| Crystal | Symmetry | Method | Remark | Result |
|---|---|---|---|---|
| B1 BaO | - | revTPSS | - | unit cell volume (8 atoms) 170.2 Å³ |
| monoclinic Sr₂GeAs₂TeO₁₂ | C2/m | DFT-HSE06 | - | unit cell volume 933.1 Å³; number of atoms in the cell 72; volume per atom 12.96 Å³ |
| orthorhombic Ba₂(AsO₄)Cl | Pbcm | DFT-r2SCAN | - | unit cell volume (32 atoms) 657.9 Å³; volume per atom 20.56 Å³ |
| Ra3Sr2CaSe3Te3 | Cm | DFT-r2SCAN | - | unit cell volume 910.3 Å³; number of formula units Z 2; volume per atom 37.93 Å³ |
| K2NiF4-type SrLaCoO₄ | I4mm | DFT-r2SCAN | - | unit cell volume 177.5 Å³; number of formula units Z 2 |
| hexagonal CsPbSiO₃F | P6̄m2 | DFT-HSE06 | - | unit cell volume 143.7 Å³; number of formula units Z 1 |
| Rh | - | DFT-PBE | - | unit cell volume 56.14 Å³; number of atoms in the cell 4; volume per atom 14.04 Å³ |
| Rh2O3(II)-type Fe₂O₃ | Pbcn | DFT-PBEsol | doubtful | unit cell volume (20 atoms) 163.0 Å³; volume per atom 8.152 Å³ |